Simulation summary

crystal & space group & functional & remark & result \\
\hline
KSbS2 & C2/c & vdW-DF-cx & - & volume of the unit cell 458.4 Å³; number of formula units Z 4 \\
cubic gallium monoarsenide & - & bond-order (force field) & - & volume of the unit cell (Z = 4) 181.7 Å³; volume per atom 22.71 Å³ \\
CoFeB2 & P1 & DFT (PBEsol) & - & volume of the unit cell 121.7 Å³; number of formula units Z 4; volume per atom 7.608 Å³ \\
InAuTa6 & Pm-3 & r2SCAN meta-GGA & - & volume of the unit cell (8 atoms) 144.9 Å³ \\
orthorhombic distrontium germanide & - & MACE-MPA-0+D3(BJ) (machine-learned potential) & - & volume of the unit cell (Z = 4) 384.8 Å³; volume per atom 32.07 Å³ \\
MoZrLi2O6 & R3 & DFT (PBE) & - & volume of the unit cell (hexagonal axes, Z = 3) 331.3 Å³ \\
Sn8STe7 & Pmmm & DFT (PBEsol) & - & volume of the unit cell 481.7 Å³; number of atoms in the cell 16; volume per atom 30.11 Å³ \\
RbF2 & I4/mmm & r2SCAN+rVV10 & - & volume of the unit cell 228.8 Å³; number of formula units Z 4 \\
P2H & C2/m & r2SCAN+rVV10 & - & volume of the unit cell 202.4 Å³; number of formula units Z 4 \\
Al2ZnW & I-4m2 & r2SCAN meta-GGA & - & volume of the unit cell 116.0 Å³; number of formula units Z 2 \\
GaIn3Zn4As4Te4 & P1 & r2SCAN+rVV10 & - & volume of the unit cell 438.2 Å³; number of formula units Z 1 \\
AgAl3 & Pm-3m & DFT (PBE) & - & volume of the unit cell (4 atoms) 67.78 Å³ \\
Cd3S2Se & Cm & DFT (PBE) & - & volume of the unit cell 655.4 Å³; number of atoms in the cell 24 \\
disodium peroxide & Pm-3m & r2SCAN meta-GGA & - & volume of the unit cell 22.50 Å³; number of atoms in the cell 2 \\
Sr3MoS6 & C2/m & DFT-LDA & doubtful: it relaxed to a cell whose proportions differ from the given one's by over 8% & volume of the unit cell 465.3 Å³; number of atoms in the cell 20 \\
BeRb2Cs2AsP & R3m & r2SCAN+D3(BJ)-ATM & - & volume of the unit cell (hexagonal axes) 820.8 Å³; number of atoms in the cell 21 \\
Ba4H4AtCl3 & I4mm & DFT (PBEsol) & - & volume of the unit cell (Z = 2) 582.6 Å³ \\
BiRb2CsF6 & R3 & r2SCAN meta-GGA & - & volume of the unit cell (hexagonal axes) 699.6 Å³; number of atoms in the cell 30 \\
SnPbSeTe & Pmn21 & optB88-vdW & - & volume of the unit cell 271.5 Å³; number of formula units Z 2; volume per atom 33.93 Å³ \\
CaCuPN & P4/nmm & revTPSS & - & volume of the unit cell 113.8 Å³; number of formula units Z 2 \\
RbSbSeS & Cc & r2SCAN+rVV10 & - & volume of the unit cell (16 atoms) 536.6 Å³ \\
D019 GaFe3 & - & HISS & doubtful & volume of the unit cell 106.0 Å³; number of formula units Z 2 \\
InBN2 & P-4m2 & DFT-LDA & - & volume of the unit cell 38.46 Å³; number of atoms in the cell 4; volume per atom 9.616 Å³ \\
CsCl-type ruthenium monosilicide & Pm-3m & SCAN & - & volume of the unit cell (2 atoms) 24.21 Å³ \\
CsRbS2C2N2 & P1 & r2SCAN meta-GGA & - & volume of the unit cell 207.4 Å³; number of formula units Z 1 \\
cubic perovskite lead(II) titanate & - & r2SCAN meta-GGA & - & volume of the unit cell 60.62 Å³; number of atoms in the cell 5 \\
thorium disilicide & I4/mmm & r2SCAN meta-GGA & - & volume of the unit cell 123.1 Å³; number of atoms in the cell 6 \\
Al3GaNi4 & R3 & r2SCAN meta-GGA & - & volume of the unit cell (hexagonal axes, 24 atoms) 288.7 Å³ \\
NbSCl2 & C2 & HSE06+D3 & - & volume of the unit cell 381.5 Å³; number of atoms in the cell 16; volume per atom 23.84 Å³ \\
GaBiO3 & R3c & r2SCAN+rVV10 & - & volume of the unit cell (hexagonal axes) 358.2 Å³; number of formula units Z 6 \\
NiPdSi4 & R-3m & MACE-MPA-0 (machine-learned potential) & doubtful: it relaxed to a cell whose proportions differ from the given one's by over 8% & volume of the unit cell (hexagonal axes, 18 atoms) 268.6 Å³ \\
potassium hexachlorotantalate(IV) & Fm-3m & DFT (PBEsol) & - & volume of the unit cell 935.8 Å³; number of atoms in the cell 36 \\